Simulation summary

Crystal & Space group & Method & Result \\
\hline
Ti4Mo3 & C2/m & DFT (r2SCAN) & conventional cell volume 224.8 Å³; number of formula units Z 2; volume per atom 16.06 Å³ \\
honeycomb sodium iridate & - & r2SCAN+rVV10 & conventional cell volume (Z = 4) 266.6 Å³; volume per atom 11.11 Å³ \\
CuMgMn3O8 & C2/m & r2SCAN+U & conventional cell volume 285.7 Å³; number of formula units Z 2; volume per atom 10.99 Å³ \\
Cs4I3Br & Im-3m & PET-OMAD-S (machine-learned potential) & conventional cell volume 702.6 Å³; number of formula units Z 2 \\
NH2S3Cl4 & P1 & r2SCAN+D4 & conventional cell volume 444.2 Å³; number of atoms in the cell 20 \\
3C-silver & - & optB88-vdW & conventional cell volume 70.41 Å³; number of atoms in the cell 4 \\
AlIr2O6 & P2_1/c & DFT (r2SCAN) & conventional cell volume (18 atoms) 180.7 Å³ \\
Zn2SSe & R3m & DFT-PBE & conventional cell volume (hexagonal axes, 12 atoms) 262.3 Å³ \\
Ag2InGaSe4 & Ama2 & DFT-PBE & conventional cell volume 885.6 Å³; number of formula units Z 4; volume per atom 27.67 Å³ \\
AlAsO4 (aluminum arsenate) & P2_1 & DFT (r2SCAN) & conventional cell volume 196.5 Å³; number of atoms in the cell 12 \\
Cd3Mg2Te5 & Imm2 & PET-OMat-S+D3(BJ) (machine-learned potential) & conventional cell volume 679.8 Å³; number of formula units Z 2; volume per atom 33.99 Å³ \\
SnHfSe3 & P2_1/m & r2SCAN+rVV10 & conventional cell volume (Z = 2) 268.3 Å³; volume per atom 26.83 Å³ \\
CaBi2O4 & C2/m & DFT (LDA) & conventional cell volume (14 atoms) 233.6 Å³; volume per atom 16.69 Å³ \\
Y4O5S & P-3m1 & rev-vdW-DF2 & conventional cell volume (Z = 1) 148.5 Å³ \\
perovskite potassium copper fluoride & I4/mcm & r2SCAN-L & conventional cell volume 267.0 Å³; number of atoms in the cell 20; volume per atom 13.35 Å³ \\
TlCuO2 & R-3m & DFT (r2SCAN) & conventional cell volume (hexagonal axes, Z = 3) 183.2 Å³ \\